zinc-blende CdSe, (110) face / r2SCAN+rVV10 / valence band maximum below the vacuum level 5.97 eV; vs measured: CdSe (phase not stated): surface ionisation energy = 6.62 eV (single crystal, (110) face, 1x1 surface)